Computed values

We ran DFT (r2SCAN) on RhPt5Zn4 (space group P4/mmm) and found that its volume is 14 Å³/atom. When La2Cu3Zn4Al (space group P-4m2) is calculated with DFT (r2SCAN), the colour CIELAB (L*) is 80, the colour CIELAB (a*) is 0.00, the colour CIELAB (b*) is -2 and the colour CIELAB (C*) is 2. When CaSn2S3 (space group P-3m1) is calculated with DFT (PBEsol), the calculated smallest direct gap is 0.320 eV. When RbGd2CuSe4 (space group Cmcm) is calculated with r²SCAN+rVV10, the rms displacement along one axis at 0 K (Rb) is 0.050 Å, the rms displacement along one axis at 0 K (Gd) is 0.036 Å, the rms displacement along one axis at 0 K (Cu) is 0.052 Å and the rms displacement along one axis at 0 K (Se) is 0.043 Å. When fluorine substituting for sulfur (FS) in B3 beryllium sulfide is calculated with hybrid DFT (HSE06) (remark: further charges may be stable), the transition level above valence band (+1/0) is 3.54 eV, the transition level below conduction band (+1/0) is 0.55 eV, the transition level above valence band (0/-1) is 3.87 eV and the transition level below conduction band (0/-1) is 0.22 eV. We ran r²SCAN+rVV10 with HSE06 band edges on interstitial H in GaAl3Sb4 (space group P-43m) and found that its transition level above valence band (+1/-1) is 0.54 eV and its transition level below conduction band (+1/-1) is 0.58 eV. When Zr7Ta (space group Fm-3m) is calculated with DFT (r2SCAN), the reflectance (450 nm) is 53 %, the reflectance (550 nm) is 54 %, the reflectance (633 nm) is 60 % and the reflectance (650 nm) is 61 %. When Ag3TaSe2S2 (space group Cmm2) is calculated with r²SCAN+rVV10 and r²SCAN, the largest shear thickness coupling k2 is 0.8 %, the largest clamped film e31f is 0.07 C/m² and the largest harvesting figure is 0.12 GPa. When (NH4)2PdBr6 (space group Fm-3m) is calculated with r²SCAN+rVV10, the calculated least direct gap is 0.49 eV. When ScAlTa2O8 (space group Imm2) is calculated with vdW-DF-cx (remark: doubtful: it includes the strain energy of another functional's geometry), the formation energy is -3.2 eV/atom. We ran DFT (r2SCAN) on GeSi64 (space group P-43m) and found that its shear modulus is 50 GPa. When amorphous Si69Ta21Al10 oxynitride with 20% N is calculated with a learned potential, the density is 3.580 g/cm³, the number density is 69.327 atoms/nm³ and the mean coordination of the cations is 4.200.